Calculations on monoclinic AlGaIn2P3Sb in Cm with SG4 yield a volume of 25 Å³/atom.
With r2SCAN, we obtain for rhombohedral Ag4CaLaMg2 in R-3m a nearest neighbours (Mg–Ag) of 2.92 Å, a nearest neighbours (Ca–Ag) of 3.02 Å and a nearest neighbours (La–Ag) of 3.12 Å.
Calculations on orthorhombic BiCSc3 in Cmcm with r2SCAN yield a unscreened plasma energy of free electrons of 3.20 eV, a least unscreened plasma energy over polarisations of 1.33 eV, a lowest plasmon of 16.13 eV, a sunlight absorbed by an opaque piece of 55 %, a daylight through a 10 nm film of 35 % and a width of hyperbolic range of 0.00 eV.
Calculations on cubic ThO2(110) deposited on cubic MgSe(100) with r2SCAN+rVV10 with HSE06 band edges yield a valence offset (film less substrate) of -2.49 eV and a conduction offset (film less substrate) of 1.01 eV.
Calculations on orthorhombic AgSSb in Pnma with r2SCAN+rVV10 yield a nearest neighbours (Sb–S) of 2.43 Å and a nearest neighbours (Ag–S) of 2.53 Å.
Calculations on a (010)-oriented surface of monoclinic B2MoNi in P21/m (7.6 Å thick film) with r2SCAN yield a density of states within about 0.2 eV of the Fermi level of 0.435 states/eV per atom.
With HSE06, we obtain for TlDyTe2 in R-3m (remark: 4f levels left out) a theoretical band gap of 0.9 eV.
With r2SCAN, we obtain for Y2CoSn2 in C2/m an elastic constant (C46) of -0.4 GPa.
Calculations on triclinic V(PO4)F (vanadium fluorophosphate) in P-1 with r2SCAN+U yield an elastic constant (C45) of 23.9 GPa, an elastic constant (C46) of -4.8 GPa and an elastic constant (C56) of -10.5 GPa.
With HSE06 + spin-orbit coupling, we obtain for conduction electrons in monoclinic Au2SSe in Cm a highest power factor over relaxation time (300 K) of 8.7 ×10¹⁰ W/(m K² s), a highest power factor over relaxation time (600 K) of 24 ×10¹⁰ W/(m K² s) and a highest power factor over relaxation time (900 K) of 41 ×10¹⁰ W/(m K² s).
With r2SCAN+U, we obtain for Ti21W2O48 in Pmm2 a density of 4.68 g/cm³ and an energy above competing phases of 48 meV/atom.
With PBEsol, we obtain for Sc3As4 in I-43d a volume of 19 Å³/atom.